Within DFT-r2SCAN, A15 elemental tantalum is found to have a cell volume V (8 atoms) of 148.5 Å³.
Bi₂Te₅ [C2/m] was studied in rev-vdW-DF2, where its cell volume V equals 506.7 Å³ and its number of formula units Z equals 2.
Nb₂O₈ScY [P2] was studied in DFT-PBEsol (remark: doubtful), where its cell volume V equals 138.9 Å³, its number of atoms in the cell equals 12 and its volume per atom equals 11.57 Å³.
Within SevenNet-0 (machine-learned potential), Hf₅Ta [P6̄2m] (remark: doubtful: it relaxed to a cell whose proportions differ from the given one's by over 8%) is found to have a cell volume V (Z = 1) of 130.5 Å³ and a volume per atom of 21.75 Å³.
BiCeO₂Pu [I4mm] was studied in DFT-r2SCAN, where its cell volume V equals 213.1 Å³, its number of atoms in the cell equals 10 and its volume per atom equals 21.31 Å³.
Within PET-OMat-S (machine-learned potential), La2FeMnO6 [Fm-3m] is found to have a cell volume V of 484.3 Å³ and a number of atoms in the cell of 40.
MgTiIrGa [F-43m] was studied in TM, where its cell volume V equals 236.7 Å³ and its number of atoms in the cell equals 16.
Within DFT-r2SCAN, S₆Ti₂Zr [C2/m] is found to have a cell volume V (Z = 2) of 386.8 Å³.